Computed values

- alpha-LiZr2P3O12: r²SCAN in-plane (ab) hole effective mass 1.6 m₀, hole effective mass along [001] 9.2 m₀
- NiLaSb [F-43m, cubic], calculated at 300 K: r²SCAN lattice contribution to the thermal conductivity 1.5 W/(m K), κ_lat without phonon-isotope scattering 1.5 W/(m K), lattice thermal conductivity including grain-boundary scattering (100 nm grains) 1.4 W/(m K), thermal diffusivity due to phonons 0.90 mm²/s, CV 1.68 MJ/(m³ K), heat-capacity-weighted anharmonic linewidth (% of frequency) 6.3
- TiBaOF4 [Pbcm, orthorhombic]: r²SCAN vibrational Helmholtz free energy at 50 K 53 meV per atom, vibrational Helmholtz free energy at 100 K 50 meV per atom, vibrational Helmholtz free energy at 200 K 36 meV per atom, vibrational Helmholtz free energy at 298 K 14 meV per atom, vibrational Helmholtz free energy at 600 K -92 meV per atom, vibrational Helmholtz free energy at 1000 K -290 meV per atom
- RhScB4 [Cmmm, orthorhombic]: r²SCAN elastic constant C11 534 GPa, elastic constant C12 102 GPa, elastic constant C13 109 GPa, elastic constant C22 499 GPa, elastic constant C23 125 GPa, elastic constant C33 420 GPa
- ScSeF [P4/nmm]: WC directionally averaged hole effective mass (harmonic mean) 0.442 m₀
- ReAgCl6 [R-3, rhombohedral]: r²SCAN free-carrier plasma frequency 1.17 eV, square root of the mean-square Fermi velocity 1.72 ×10⁵ m/s, figure of merit ρ0λ 65.7 ×10⁻¹⁶ Ω m², smallest principal plasma frequency 1.13 eV, maximum plasma frequency 1.23 eV, ρλ product along the best axis 60.2 ×10⁻¹⁶ Ω m²
- Cu4AlInS6 [Cm], -1% uniaxial strain along [001]: r2SCAN+SOC DOS within ~0.4 eV of EF 0.518 states/eV per atom
- ZnTi4C2S [P-6m2, hexagonal]: r²SCAN Ti 3d contribution to N(EF) in states per eV per Ti atom 0.58, Zn 3d contribution to N(EF) in states per eV per Zn atom 0.013, C 2p contribution to N(EF) in states per eV per C atom 0.053, S 3p contribution to N(EF) in states per eV per S atom 0.036